| formula | space group | method | remark | magnetic moment [μB/formula unit] |
|---|---|---|---|---|
| Ca2La2MgTi3O12 | P1 | r2SCAN+rVV10 | - | 0.00 |
| K2NpPuBr8 | P-1 | r2SCAN+rVV10 | - | 9.0 |
| FeCo6Pd | P3m1 | DFT-r2SCAN | another spin order may be lower | 14.02 |
| Ba2Nb5O9 | P4/mmm | DFT-r2SCAN | - | 0.00 |
| HgCo2Cl6 | C2/c | r2SCAN+U+rVV10 | - | 0.00 |
| NiCo2Se6 | C2/m | r2SCAN+rVV10 | - | 0.00 |
| M'-GdTaO4 | - | DFT-PBE | other calculations of this phase find no net moment | 7.00 |
| Zn2Mo3O8 | P63mc | DFT-r2SCAN | - | 0.00 |